Formula	Space group	Case	Method	Remark	Result	measured
K$_2$BaPuO$_6$	P2$_1$/c	-	r²SCAN	-	energy above the convex hull 99 meV per atom; cohesive energy (E$_{coh}$) 4.69 eV/atom; crystallographic density D$_x$ 5.20 g/cm^3; formation energy per atom including spin-orbit coupling -2.373 eV/atom	-
chalcopyrite CdSiAs2	I-42d	-	r²SCAN	-	rms atomic displacement of cadmium per Cartesian direction at 298 K 0.122 Å; rms atomic displacement of silicon per Cartesian direction at 298 K 0.090 Å; rms atomic displacement of arsenic per Cartesian direction at 298 K 0.095 Å	-
La$_2$YScSe$_6$	P2$_1$/c	evaluated at temperature T = 300 K	r2SCAN+rVV10	-	κ$_L$,a 1.2 W m⁻¹ K⁻¹; LTC along the b-axis 1.6 W m⁻¹ K⁻¹; lattice part of the thermal conductivity along c 1.3 W m⁻¹ K⁻¹	-
ZrSnO$_4$	I-4m2	-	r²SCAN	-	electric field gradient V$_{zz}$ at Zr 1.57 ×10²¹ V/m²; η$_Q$(Zr) 0.00; magnitude of the Zr quadrupole coupling constant 6.69 MHz; highest nuclear quadrupole resonance frequency of zirconium 2.01 MHz; electric field gradient V$_{zz}$ at Sn 3.67 ×10²¹ V/m²; η$_Q$(Sn) 0.00	-
MgHf$_8$	I4/mmm	-	r²SCAN	-	spectral extent of optical hyperbolicity 0.00 eV; average imaginary part of the interband relative permittivity (800–2500 nm) 49	-
Ca$_2$SeF$_2$	I4/mmm	-	r²SCAN	-	E$_{form}$ -3.42 eV/atom	-
Pd$_5$AuIn$_6$	P2/m	(001) surface, 20.9 Å thin film	GGA-PBEsol	-	E$_{surf}$ 0.88 J m⁻²	-
BaAg2Cl6	Immm	-	r2SCAN+rVV10	-	stiffness coefficient c$_{44}$ 8.9 GPa; stiffness coefficient c$_{55}$ 13.4 GPa; stiffness coefficient c$_{66}$ 8.2 GPa	-
Zn6AuCo	P4/mmm	-	r²SCAN	-	bulk resistivity times mean free path along the axis where the product is largest 41.0 ×10⁻¹⁶ Ω m²	-
BaGeTeO$_6$	P-31c	-	r²SCAN	-	electric field gradient V$_{zz}$ at Ba -15.2 ×10²¹ V/m²; η$_Q$(Ba) 0.00; magnitude of the Ba quadrupole coupling constant 86.8 MHz; highest nuclear quadrupole resonance frequency of barium 43.4 MHz; electric field gradient V$_{zz}$ at Ge 0.84 ×10²¹ V/m²; η$_Q$(Ge) 0.00	-
Sc3Ca on amorphous HfO2	-	-	r²SCAN	a learned potential made the glass; this method failed a lab check: effective work function on HfO₂	eWF 3.33 eV	-
UTl2Br4F2	C2/m	-	r2SCAN+U	-	CBM effective mass 46.00 mₑ	-
BaAl$_2$Si$_2$	I4/mmm	free carriers (electrons)	r2SCAN + spin-orbit coupling	The undoped crystal's own electrons and holes change the coefficient by 10 μV/K or more up to 10²¹ per cm³ at 300 K, up to 10²¹ at 600 K and up to 10²¹ at 900 K, and the second set's often at heavier doping and lower temperature too. Those values, of which some even have their sign reversed, hang on the overlap, and on giving electrons and holes the same relaxation time. r2SCAN can close a real gap. HSE06 gives these bands no gap	maximum PF/τ at 600 K 0.00077 ×10¹⁰ W/(m K² s); maximum PF/τ at 900 K 0.072 ×10¹⁰ W/(m K² s)	-
CaAu$_4$As$_2$	R-3m	-	r²SCAN	metallic, and in good metals electrons carry most of the heat	Pugh ratio (K/G) 5.98; longitudinal wave speed c$_L$ 2.82 km/s; shear-wave speed c$_s$ 1.04 km/s; mean sound speed 1.18 km/s; Debye temperature (Θ$_D$) 130 K; κ$_{min}$ 0.37 W m⁻¹ K⁻¹	-
SrF$_2$(110) on top of BaSnO$_3$(110), lattice match 2	-	-	r2SCAN+rVV10	-	interface separation energy 1.13 J m⁻²; minimum distance across the interface d$_{min}$ 2.11 Å; interface dipole (ID) -1.35 eV	-
Ca$_3$Rh$_2$Ga$_3$	Pnma	-	r²SCAN	-	bulk resistivity times mean free path along the axis where the product is largest 59.9 ×10⁻¹⁶ Ω m²	-
MnPtTiO$_6$	P-31c	-	r2SCAN+U	-	separation of the two highest valence bands in the VBM spin channel 0.00 eV	-
WMoRu	P4/nmm	same cell size and shape as NbMoRu	HSE	-	average DOS within approximately ±0.2 eV of the Fermi level 0.422 states/eV per atom	-
VTaSi	P4/nmm	same cell size and shape as HfTaSi	PBEsol+SOC	-	theoretical band gap E$_g$ 0.00 eV	-
Zr$_4$PdAs	P4/mcc	-	r²SCAN	-	400–700 nm absorption cross section per volume of a sphere in water in the small-particle limit 16 μm²/μm³; 700–1350 nm absorption cross section per volume of a sphere in water in the small-particle limit 4.7 μm²/μm³	-
LaAu$_3$Sn	Cmcm	-	r²SCAN	-	imaginary part of the interband dielectric function at 0.5 eV 85; imaginary part of the interband dielectric function at 0.75 eV 58; imaginary part of the interband dielectric function at 1 eV 36; imaginary part of the interband dielectric function at 1.25 eV 25; imaginary part of the interband dielectric function at 1.5 eV 19; imaginary part of the interband dielectric function at 2 eV 17	-
BaIrIn	P21/c	-	r²SCAN	-	unscreened free-carrier plasma energy ħω_p 2.37 eV; minimum unscreened plasma energy over polarizations 1.71 eV; first (lowest) plasmon energy 9.94 eV; solar absorptance α$_s$ (opaque) 50 %; luminous transmittance of a 10 nm thick film 39 %; spectral extent of optical hyperbolicity 0.00 eV	-
Au$_2$Sb	Cmcm	-	r²SCAN	-	unscreened free-carrier plasma energy ħω_p 7.33 eV; minimum unscreened plasma energy over polarizations 6.91 eV; first (lowest) plasmon energy 9.46 eV; Q$_{LSP}$ (−ε′/ε″) at 633 nm 1.3; solar absorptance α$_s$ (opaque) 19 %; luminous transmittance of a 10 nm thick film 17 %	-
C$_6$H$_{20}$N$_4$Si	P-1	-	r2SCAN+rVV10	-	CBM effective mass 0.80 mₑ	-
HfSnSSe$_3$	Pm	two-dimensional crystal, 2-layer slab	r2SCAN+rVV10	-	cleaving energy 0.29 J m⁻²	-
BaMgNiF$_6$	P-31c	-	r2SCAN+U	-	energy above the convex hull 28 meV per atom; crystallographic density D$_x$ 4.10 g/cm^3	-
Pt$_2$Ga	Pmma	-	r²SCAN	metallic, and in good metals electrons carry most of the heat	Pugh ratio (K/G) 2.85; longitudinal wave speed c$_L$ 4.26 km/s; shear-wave speed c$_s$ 2.08 km/s; mean sound speed 2.34 km/s; Debye temperature (Θ$_D$) 283 K; κ$_{min}$ 0.77 W m⁻¹ K⁻¹	-
NaCuO2	Pnma	-	r2SCAN+U	-	bulk modulus B$_0$ 68 GPa	-
LiH2I	P21/m	-	rev-vdW-DF2	-	CBM effective mass 0.62 mₑ	-
YMg(100)/BaSnO$_3$(100)	-	-	r2SCAN+rVV10 with HSE06 band edges	this method failed a lab check: a barrier's change between two metals on one substrate	Schottky barrier to the conduction band -0.570 eV; Schottky barrier to the valence band 3.15 eV	-
CuSeO$_4$	Pnma	-	r2SCAN shifted to the HSE06 gap	-	index of refraction for a-polarized light (589 nm) 1.89; index of refraction for b-polarized light (589 nm) 1.93; refractive index n$_c$ at 589 nm 1.91	-
Ca(OH)2	P-3m1	-	revTPSS	-	E$_{form}$ -1.80 eV/atom	formation enthalpy = -986 kJ/mol (298 K)